| Crystal | Symmetry | Functional | Remark | Result |
|---|---|---|---|---|
| Na2S4O6·2H2O | C2 | r2SCAN | signs depend on the cell's orientation | SHG coefficient d14 -0.28 pm/V; SHG coefficient d22 0.25 pm/V; SHG coefficient d23 -0.25 pm/V; SHG coefficient d16 -0.09 pm/V |
| ordered MgTe0.25Se0.5S0.25 | P-4m2 | r2SCAN | signs depend on the cell's orientation | SHG coefficient d31 3.89 pm/V |
| Sr2Nb2O7 | Cmc21 | r2SCAN | signs depend on the cell's orientation | SHG coefficient d33 6.53 pm/V; SHG coefficient d31 4.26 pm/V; SHG coefficient d32 0.39 pm/V |
| BiO9V3 | C2221 | r2SCAN | signs depend on the cell's orientation | SHG coefficient d14 -1.05 pm/V |
| SrZn2WN4 | I-42m | r2SCAN | signs depend on the cell's orientation | SHG coefficient d14 -22.9 pm/V |
| Mo2N6Sr3 | Imm2 | r2SCAN | signs depend on the cell's orientation | SHG coefficient d31 -34.7 pm/V; SHG coefficient d32 -3.24 pm/V; SHG coefficient d33 -3.05 pm/V |
| Hf3N2O3 | Cm | r2SCAN | signs depend on the cell's orientation | SHG coefficient d12 5.11 pm/V; SHG coefficient d13 -4.11 pm/V; SHG coefficient d33 -1.37 pm/V; SHG coefficient d11 0.87 pm/V; SHG coefficient d32 0.37 pm/V; SHG coefficient d31 0.26 pm/V |
| BaBiO6SbSr | R3 | r2SCAN | signs depend on the cell's orientation | SHG coefficient d33 2.11 pm/V; SHG coefficient d31 1.67 pm/V; SHG coefficient d22 1.14 pm/V; SHG coefficient d11 0.25 pm/V |
| CaGe4O9 | C2 | r2SCAN | signs depend on the cell's orientation | SHG coefficient d22 0.44 pm/V; SHG coefficient d14 -0.37 pm/V; SHG coefficient d23 -0.32 pm/V; SHG coefficient d16 -0.16 pm/V |
| AgAlSTe | Cc | r2SCAN | signs depend on the cell's orientation | SHG coefficient d32 16.9 pm/V; SHG coefficient d31 -15.9 pm/V; SHG coefficient d13 -14.1 pm/V; SHG coefficient d11 -7.41 pm/V; SHG coefficient d12 -4.68 pm/V; SHG coefficient d33 0.46 pm/V |
| ordered MoTe1.5Se0.5 | P3m1 | r2SCAN | signs depend on the cell's orientation | SHG coefficient d33 -40.8 pm/V; SHG coefficient d22 -6.95 pm/V; SHG coefficient d31 -4.65 pm/V |